Calculated properties

compound & space group & method & result \\
\hline
OsTaGe & #46 & r2SCAN meta-GGA & cell volume 556.6 Å³; number of formula units Z 12 \\
Zr2Sr3O7 & #139 & r2SCAN meta-GGA & unit cell volume 359.0 Å³; number of formula units Z 2 \\
LaPt4Zn6 & P-6m2 & r2SCAN meta-GGA & volume of the conventional unit cell 186.3 Å³; number of formula units Z 1 \\
NbTiGeC & #187 & r2SCAN meta-GGA & cell volume V 110.2 Å³; number of formula units Z 2; volume per atom 13.78 Å³ \\
CuLaTe & #129 & r2SCAN meta-GGA & unit cell volume (Z = 2) 167.7 Å³ \\
YLa3Po4 & #221 & DFT (PBEsol) & unit cell volume 272.0 Å³; number of formula units Z 1; volume per atom 34.01 Å³ \\
ErFe2B2 & I4/mmm & MACE-MPA-0 (machine-learned potential) & volume of the unit cell 120.8 Å³; number of formula units Z 2; volume per atom 12.08 Å³ \\
RhNbBaAs2 & #119 & DFT (PBEsol) & volume of the unit cell 219.4 Å³; number of atoms in the cell 10; volume per atom 21.94 Å³ \\
Ge & Ia-3 & PET-OMAD-S (machine-learned potential) & cell volume V (16 atoms) 333.7 Å³ \\
KYTiTaO6 & P4mm & PBE+D3(BJ) & unit-cell volume 123.8 Å³; number of formula units Z 1 \\
CuCNSe & P63mc & DFT (PBEsol) & cell volume 153.8 Å³; number of atoms in the cell 8 \\
Mg2CoZn3 & R-3m & r2SCAN-L & unit cell volume (hexagonal axes) 267.5 Å³; number of atoms in the cell 18 \\
Ga3Pd2La & #191 & DFT (PBE) & conventional cell volume (Z = 1) 113.7 Å³ \\
SrAc5Te8 & I-4 & r2SCAN+rVV10 & unit cell volume 985.9 Å³; number of atoms in the cell 28 \\
GaIn4P4As & #44 & HSE06 hybrid DFT & unit cell volume 501.9 Å³; number of formula units Z 2 \\
IrTaO5 & P21/c & r2SCAN+rVV10 & conventional cell volume (28 atoms) 314.2 Å³ \\
tungsten(IV) oxide & #141 & WC & cell volume (Z = 4) 128.2 Å³ \\
GeSi2O6 & #5 & MACE-MPA-0 (machine-learned potential) & unit cell volume 244.8 Å³; number of atoms in the cell 18; volume per atom 13.60 Å³ \\
platinum & - & SCAN & unit-cell volume 59.14 Å³; number of atoms in the cell 4 \\
GaInAsSb & #160 & r2SCAN+rVV10 & unit cell volume (hexagonal axes, 12 atoms) 339.4 Å³ \\
Zr2NbO6 & #164 & DFT (PBE) & volume of the unit cell (9 atoms) 98.34 Å³ \\
SrZnO2 & Pnma & DFT-LDA & unit-cell volume 208.0 Å³; number of atoms in the cell 16; volume per atom 13.00 Å³ \\
Tl3SrCl5 & Cm & r2SCAN+rVV10 & unit-cell volume (Z = 2) 519.5 Å³; volume per atom 28.86 Å³ \\
Nb2BaNaO6 & #123 & r2SCAN+SOC & unit cell volume 130.9 Å³; number of atoms in the cell 10 \\